When Sn2MgSe4 (C2/m, #12) (T/K = 300) is calculated with r2SCAN+rVV10, the cubic forces at classical thermal displacements percent of harmonic is 22, the four phonon percent of heat carrying phonons scattering is 21 and the tunnelling percent of conductivity is 16.
We ran r2SCAN on MgBa2H6 (P-3m1, #164) (T/K = 300) and found that its cubic forces at classical thermal displacements percent of harmonic is 18, its four phonon percent of heat carrying phonons scattering is 5 and its tunnelling percent of conductivity is 4.
We ran r2SCAN on LuTa3O9 (Pnma) (at 600 K) and found that its cubic forces at classical thermal displacements percent of harmonic is 17, its four phonon percent of heat carrying phonons scattering is 11 and its tunnelling percent of conductivity is 39.
We ran r2SCAN on Y2CuP2O (C2/m) (at 600 K) and found that its cubic forces at classical thermal displacements percent of harmonic is 24, its four phonon percent of heat carrying phonons scattering is 17 and its tunnelling percent of conductivity is 16.
We ran r2SCAN on V2HfCaO8 (I-4m2, #119) (T/K = 600) and found that its cubic forces at classical thermal displacements percent of harmonic is 19, its four phonon percent of heat carrying phonons scattering is 14 and its tunnelling percent of conductivity is 30.
We ran r2SCAN+U on NdFeO3 (Pnma) (at 600 K) and found that its cubic forces at classical thermal displacements percent of harmonic is 20, its four phonon percent of heat carrying phonons scattering is 11 and its tunnelling percent of conductivity is 20.
We ran r2SCAN+U on Fe2PdO5 (C2/c) (at 300 K) and found that its cubic forces at classical thermal displacements percent of harmonic is 14, its four phonon percent of heat carrying phonons scattering is 6 and its tunnelling percent of conductivity is 4.
We ran r2SCAN+rVV10 on CrP2S6 (R3, #146) (T/K = 600) and found that its cubic forces at classical thermal displacements percent of harmonic is 25, its four phonon percent of heat carrying phonons scattering is 10 and its tunnelling percent of conductivity is 3.
When AgBi2RuO8 (Cmmm) (at 300 K) is calculated with r2SCAN, the cubic forces at classical thermal displacements percent of harmonic is 17, the four phonon percent of heat carrying phonons scattering is 8 and the tunnelling percent of conductivity is 5.
When TmO2H2Cl (P21/m, #11) (T/K = 300) is calculated with r2SCAN+rVV10, the cubic forces at classical thermal displacements percent of harmonic is 17.
When HfS2 (R-3m, #166) (T/K = 600) is calculated with r2SCAN+rVV10, the cubic forces at classical thermal displacements percent of harmonic is 23, the four phonon percent of heat carrying phonons scattering is 15 and the tunnelling percent of conductivity is 3.
We ran r2SCAN on CuGdO3 (Pnma, #62) (T/K = 300) and found that its cubic forces at classical thermal displacements percent of harmonic is 16, its four phonon percent of heat carrying phonons scattering is 4 and its tunnelling percent of conductivity is 3.
We ran r2SCAN on TiGd2O5 (P21/c, #14) (T/K = 600) and found that its cubic forces at classical thermal displacements percent of harmonic is 21, its four phonon percent of heat carrying phonons scattering is 15 and its tunnelling percent of conductivity is 37.
When KLiMnO2 (C2/m) (at 300 K) is calculated with r2SCAN+U, the cubic forces at classical thermal displacements percent of harmonic is 24, the four phonon percent of heat carrying phonons scattering is 18 and the tunnelling percent of conductivity is 11.
We ran r2SCAN+U on Ba2YFe3O8 (P4/mmm) (at 600 K) and found that its cubic forces at classical thermal displacements percent of harmonic is 22, its four phonon percent of heat carrying phonons scattering is 13 and its tunnelling percent of conductivity is 26.
We ran r2SCAN on Sr2P2S6 (P21/c, #14) (T/K = 600) and found that its cubic forces at classical thermal displacements percent of harmonic is 23, its four phonon percent of heat carrying phonons scattering is 12 and its tunnelling percent of conductivity is 22.
We ran r2SCAN on Tb2GeB2O8 (Pbcn, #60) (T/K = 300) and found that its cubic forces at classical thermal displacements percent of harmonic is 12, its four phonon percent of heat carrying phonons scattering is 4 and its tunnelling percent of conductivity is 7.
We ran r2SCAN on OsLiF6 (R-3, #148) (T/K = 300) and found that its cubic forces at classical thermal displacements percent of harmonic is 18, its four phonon percent of heat carrying phonons scattering is 19 and its tunnelling percent of conductivity is 14.
When Cr2SiO4 (Fddd) (at 600 K) is calculated with r2SCAN+U, the cubic forces at classical thermal displacements percent of harmonic is 21, the four phonon percent of heat carrying phonons scattering is 21 and the tunnelling percent of conductivity is 11.
We ran r2SCAN on CaRb2P2O6 (R-3m, #166) (T/K = 600) and found that its cubic forces at classical thermal displacements percent of harmonic is 21, its four phonon percent of heat carrying phonons scattering is 35 and its tunnelling percent of conductivity is 27.
We ran r2SCAN on LaSb5O12 (R-3m, #166) (T/K = 600) and found that its cubic forces at classical thermal displacements percent of harmonic is 21, its four phonon percent of heat carrying phonons scattering is 7 and its tunnelling percent of conductivity is 16.
When Y2Cl3 (C2/m, #12) (T/K = 600) is calculated with r2SCAN+rVV10, the cubic forces at classical thermal displacements percent of harmonic is 28, the four phonon percent of heat carrying phonons scattering is 12 and the tunnelling percent of conductivity is 9.
When AlAgSiO4 (I-4, #82) (T/K = 300) is calculated with r2SCAN, the cubic forces at classical thermal displacements percent of harmonic is 14, the four phonon percent of heat carrying phonons scattering is 12 and the tunnelling percent of conductivity is 7.
When RhBr3 (C2/m, #12) (T/K = 300) is calculated with r2SCAN+rVV10, the cubic forces at classical thermal displacements percent of harmonic is 17, the four phonon percent of heat carrying phonons scattering is 7 and the tunnelling percent of conductivity is 1.